Ta2Al5Ge5 in Cmcm; r2SCAN; resistivity × MFP, worst axis: 91.0 ×10⁻¹⁶ Ω m²